Ca$_{3}$InO in Pm$\bar{3}$m, no. 221 by DFT-r2SCAN -> unit cell volume 115.0 Å³, number of atoms in the cell 5, volume per atom 22.99 Å³
RbFeO2 in I-42d by DFT-HSE06 -> unit cell volume 273.1 Å³, number of formula units Z 4
ZnCdAl in P4mm, no. 99 by DFT-PBEsol -> unit cell volume (Z = 1) 54.66 Å³
YCuC in P4$_{2}$/mmc, no. 131 by DFT-HSE06 -> unit cell volume 95.56 Å³, number of atoms in the cell 6
Hf$_{2}$AlN in R$\bar{3}$m, no. 166 by SevenNet-0 (machine-learned potential) -> unit cell volume (hexagonal axes) 191.1 Å³, number of atoms in the cell 12
YCd$_{2}$Si$_{2}$ in P$\bar{3}$m1, no. 164 by PET-OMat-S (machine-learned potential) -> unit cell volume 112.5 Å³, number of atoms in the cell 5
Mn (manganese) in Im$\bar{3}$m, no. 229 by MACE-MPA-0 (machine-learned potential) (remark: not the ground state) -> cell volume V (2 atoms) 21.98 Å³
PbGe$_{7}$ in P$\bar{4}$m2, no. 115 by MACE-MPA-0 (machine-learned potential) -> cell volume V 203.1 Å³, number of formula units Z 1
LiCdF$_{3}$ in Pm$\bar{3}$m, no. 221 by DFT (LDA) -> cell volume V 77.87 Å³, number of formula units Z 1
BaGa$_{3}$Si in I4mm, no. 107 by DFT-HSE06 -> unit cell volume 219.9 Å³, number of formula units Z 2
AlB$_{2}$N$_{3}$ in Cmc2$_{1}$, no. 36 by DFT-PBEsol -> conventional cell volume 172.4 Å³, number of formula units Z 4
cinnabar-type mercury selenide by DFT-PBEsol -> volume of the conventional unit cell (Z = 3) 152.4 Å³
Sc4Al3N7 in R-3m by DFT-r2SCAN -> unit-cell volume (hexagonal axes) 421.8 Å³, number of formula units Z 3
Mg$_{2}$Hg$_{3}$SSe$_{4}$ in Cm, no. 8 by WC -> cell volume (20 atoms) 542.8 Å³
TiIrSi in P$\bar{6}$2m, no. 189 by DFT-r2SCAN -> cell volume V 130.3 Å³, number of formula units Z 3
scheelite-type yttrium orthovanadate in I4$_{1}$/a, no. 88 by PET-OMAD-S (machine-learned potential) -> unit cell volume (24 atoms) 278.4 Å³, volume per atom 11.60 Å³